Calculated properties

Crystal; Symmetry; Case; Theory; Remark; Result
β-Ga2O3; -; Vac_Ga center; HSE06 hybrid DFT; v_Ga can rearrange into a lower defect; "M_tot (q = -1) 2 μ_B; M_tot (q = -3) 0 μ_B"
Cu2O; Pn-3m; Mg on Cu's site next to Mg on Cu's site; HSE06 hybrid DFT; the host may rearrange around Mg_Cu–Mg_Cu(0); M_tot (q = 0) 0 μ_B
α-quartz GeO2; #152; F_O center; HSE06 hybrid DFT; -; "M_tot (q = +1) 0 μ_B; M_tot (q = -1) 0 μ_B"
2H-AlN; -; O_N-B_Al associate; HSE06 hybrid DFT; -; "M_tot (q = +1) 0 μ_B; M_tot (q = 0) 1 μ_B; M_tot (q = -1) 0 μ_B"
3C-SiC; #216; H_i-Vac_Si associate; HSE06 hybrid DFT; v_Si–H_i can rearrange into a lower defect; "M_tot (q = 0) 1 μ_B; M_tot (q = -1) 2 μ_B"
alpha-Al2O3; #167; Vac_Al-Si_Al associate; HSE06 hybrid DFT; Si_Al–v_Al can rearrange into a lower defect; "M_tot (q = 0) 2 μ_B; M_tot (q = -1) 1 μ_B; M_tot (q = -2) 0 μ_B"
InGaZnO4; P2/m; Li on Zn's site next to Mg on Zn's site, an ordered alloy; HSE06 hybrid DFT; -; "M_tot (q = +1) 2 μ_B; M_tot (q = 0) 1 μ_B; M_tot (q = -1) 0 μ_B"
zinc-blende InP; F-43m; O on P's site next to S on P's site; HSE06 hybrid DFT; -; M_tot (q = +2) 0 μ_B
monoclinic HfO2; #14; Ca_Hf-Ca_Hf associate; HSE06 hybrid DFT; the host may rearrange around Ca_Hf–Ca_Hf(0); M_tot (q = 0) 0 μ_B
HfSiO4; #141; Vac_O-Vac_O associate; HSE06 hybrid DFT; another spin is within 0.1 eV; M_tot (q = -4) 0 μ_B
α-quartz SiO2; -; Vac_O-C_O associate; HSE06 hybrid DFT; C_O–v_O(+1) has rearranged away from the named sites; M_tot (q = +1) 1 μ_B
baddeleyite (ZrO2); -; H_i-H_i associate; HSE06 hybrid DFT; -; "M_tot (q = +2) 0 μ_B; M_tot (q = 0) 0 μ_B; M_tot (q = -2) 0 μ_B"
fluorite CaF2; -; Vac_F-Vac_F associate; HSE06 hybrid DFT; -; "M_tot (q = +2) 0 μ_B; M_tot (q = +1) 1 μ_B; M_tot (q = 0) 0 μ_B; M_tot (q = -1) 1 μ_B"
cubic Y2O3; -; Vac_Y-Hf_Y associate; HSE06 hybrid DFT; -; M_tot (q = -2) 0 μ_B
2H-WS2; P63/mmc; C on S's site next to Nb on W's site; HSE06 hybrid DFT; -; "M_tot (q = -1) 0 μ_B; M_tot (q = -2) 1 μ_B"
wurtzite ZnO; -; Li_i-Li_Zn associate; HSE06 hybrid DFT; -; M_tot (q = 0) 0 μ_B